DFT results

Task: estimate the r²SCAN-L result for SrTlB2O6 in No. 148.
Answer: volume of the conventional unit cell (hexagonal axes, Z = 3) 394.6 Å³ and volume per atom 13.15 Å³

Task: estimate the DFT-PBEsol result for Zr3PdZn2 in No. 123.
Answer: volume of the conventional unit cell 107.4 Å³, number of formula units Z 1 and volume per atom 17.91 Å³

Task: estimate the PET-OMat-S (machine-learned potential) result for InGa2Sb3N6 in No. 38.
Answer: volume of the conventional unit cell 382.9 Å³, number of formula units Z 2 and volume per atom 15.95 Å³

Q: What does DFT-PBEsol give for La3Ir7Pd2 in No. 166?
A: The volume of the conventional unit cell (hexagonal axes) is 651.3 Å³ and the number of formula units Z is 3.